Computed values

* InSrTlF6 (space group #74): r2SCAN shifted to the HSE06 gap direct absorption onset at α = 1 μm⁻¹ 5.98 eV, theoretical energy difference ΔE (absorption onset minus band gap) 0.07 eV, direct absorption onset at α = 10 μm⁻¹ 6.13 eV, α_dir(589 nm) 0.00 per μm, photovoltaic efficiency limit of a 0.5 μm film from direct optical transitions 0.0 %
* C8H2Ag5N5O9 (space group P-1): r2SCAN+rVV10 shifted to the HSE06 gap direct absorption onset at α = 1 μm⁻¹ 2.96 eV, theoretical energy difference ΔE (absorption onset minus band gap) 0.18 eV, direct absorption onset at α = 10 μm⁻¹ 3.17 eV, α_dir(589 nm) 0.00 per μm, photovoltaic efficiency limit of a 0.5 μm film from direct optical transitions 4.8 %
* Ta2CrO5N (space group #1): r2SCAN+U shifted to the HSE06 gap direct absorption onset at α = 1 μm⁻¹ 3.53 eV, theoretical energy difference ΔE (absorption onset minus band gap) 0.39 eV, direct absorption onset at α = 10 μm⁻¹ 3.73 eV, α_dir(589 nm) 0.00 per μm, photovoltaic efficiency limit of a 0.5 μm film from direct optical transitions 1.6 %
* RbTlSe2O8 (space group #148): r2SCAN shifted to the HSE06 gap direct absorption onset at α = 1 μm⁻¹ 4.38 eV, theoretical energy difference ΔE (absorption onset minus band gap) 0.57 eV, direct absorption onset at α = 10 μm⁻¹ 4.88 eV, α_dir(589 nm) 0.00 per μm, photovoltaic efficiency limit of a 0.5 μm film from direct optical transitions 0.0 %
* Ge2N3H (space group #36): r2SCAN shifted to the HSE06 gap direct absorption onset at α = 1 μm⁻¹ 4.80 eV, theoretical energy difference ΔE (absorption onset minus band gap) 0.25 eV, direct absorption onset at α = 10 μm⁻¹ 5.54 eV, α_dir(589 nm) 0.00 per μm, photovoltaic efficiency limit of a 0.5 μm film from direct optical transitions 0.0 %
* KCrP2O5S2 (space group C2): r2SCAN shifted to the HSE06 gap direct absorption onset at α = 1 μm⁻¹ 3.83 eV, theoretical energy difference ΔE (absorption onset minus band gap) 0.01 eV, direct absorption onset at α = 10 μm⁻¹ 4.72 eV, α_dir(589 nm) 0.00 per μm, photovoltaic efficiency limit of a 0.5 μm film from direct optical transitions 0.2 %
* SnCaSi4O10 (space group #130): r2SCAN shifted to the HSE06 gap direct absorption onset at α = 1 μm⁻¹ 4.79 eV, theoretical energy difference ΔE (absorption onset minus band gap) 0.12 eV, direct absorption onset at α = 10 μm⁻¹ 5.29 eV, α_dir(589 nm) 0.00 per μm, photovoltaic efficiency limit of a 0.5 μm film from direct optical transitions 0.0 %
* MnTi3Sn2P6O24 (space group #146): r2SCAN+U shifted to the HSE06 gap direct absorption onset at α = 1 μm⁻¹ 2.94 eV, theoretical energy difference ΔE (absorption onset minus band gap) 0.04 eV, direct absorption onset at α = 10 μm⁻¹ 3.50 eV, α_dir(589 nm) 0.00 per μm, photovoltaic efficiency limit of a 0.5 μm film from direct optical transitions 2.9 %
* RbH2ICl8 (space group #2): r2SCAN shifted to the HSE06 gap + SOC direct absorption onset at α = 1 μm⁻¹ 2.89 eV, theoretical energy difference ΔE (absorption onset minus band gap) 0.00 eV, direct absorption onset at α = 10 μm⁻¹ 2.89 eV, α_dir(589 nm) 0.00 per μm, photovoltaic efficiency limit of a 0.5 μm film from direct optical transitions 5.9 %
* Sm3OSF5 (space group #6): r2SCAN shifted to the HSE06 gap (remark: 4f levels left out) direct absorption onset at α = 1 μm⁻¹ 5.01 eV, theoretical energy difference ΔE (absorption onset minus band gap) 0.31 eV, direct absorption onset at α = 10 μm⁻¹ 5.18 eV, α_dir(589 nm) 0.00 per μm, photovoltaic efficiency limit of a 0.5 μm film from direct optical transitions 0.0 %
* RbSrGeCl5 (space group C2/c): r2SCAN+rVV10 shifted to the HSE06 gap direct absorption onset at α = 1 μm⁻¹ 4.91 eV, theoretical energy difference ΔE (absorption onset minus band gap) 0.03 eV, direct absorption onset at α = 10 μm⁻¹ 4.99 eV, α_dir(589 nm) 0.00 per μm, photovoltaic efficiency limit of a 0.5 μm film from direct optical transitions 0.0 %
* InTl2CsCl6 (space group #148): r2SCAN+rVV10 shifted to the HSE06 gap direct absorption onset at α = 1 μm⁻¹ 5.05 eV, theoretical energy difference ΔE (absorption onset minus band gap) 0.28 eV, direct absorption onset at α = 10 μm⁻¹ 5.11 eV, α_dir(589 nm) 0.00 per μm, photovoltaic efficiency limit of a 0.5 μm film from direct optical transitions 0.0 %